r²SCAN gives hafnium molybdate (space group #164) a net magnetization of 0.00 Bohr magnetons per atom.

r²SCAN predicts that SrLaON (space group Pmma) has a root mean square displacement (RMSD) of O along the crystallographic a axis at 298 K of 0.094 angstrom, a √⟨u_b²⟩ of O at 298 K of 0.101 angstrom, an O c-axis RMS displacement at 298 K of 0.105 angstrom, a root mean square displacement (RMSD) of N along the crystallographic a axis at 298 K of 0.099 angstrom, a √⟨u_b²⟩ of N at 298 K of 0.098 angstrom and a N c-axis RMS displacement at 298 K of 0.103 angstrom.

r²SCAN gives Hf2Ni2Al (space group #65) a hyperbolic window width of 0.00 eV and an average interband contribution to Im(ε) in the 800–2500 nm range of 36.

r²SCAN gives Be5Se2Te3 (space group #119) a lowest optical phonon frequency at Γ (imaginary shown as negative) of 71.47 cm⁻¹, a Tr(κL)/3 at room temperature of 36.16 W m-1 K-1, a 300 K lattice thermal conductivity (LTC) transverse to the c axis of 43.23 W m-1 K-1 and a mean phonon thermal conductivity κph at room temperature, excluding phonon-isotope scattering of 49.89 W m-1 K-1.

r2SCAN+rVV10 gives InRuI6 (space group #5) an intralayer hole effective mass of 2.2 m0, a hole DOS mass mdh of 2.9 m0, an effective density of states in the valence band at room temperature of 1.2e+20 cm⁻³, an E(VB) − E(VB−1) in the spin channel of the valence-band maximum of 0.09 eV and an energy separation between the spin-up and spin-down valence-band maxima of 0.22 eV.

HSE06 with spin–orbit coupling predicts that MgZn2N2 (space group #164) has an undoped conductivity σ along lattice vector a divided by scattering time τ at 900 K of 0.00084 ×10¹⁸ per Ω m s and a σcc/τ at zero doping and T = 900 K of 0.0010 ×10¹⁸ per Ω m s.

r²SCAN predicts that Sc2Pd3Ag4 (space group #12) has an interband contribution to ε2 at 3 eV of 17 and an interband contribution to ε2 at 5 eV of 5.9.

r²SCAN predicts that BaSr3Al8 (space group #160) has a bulk modulus of 49 GPa.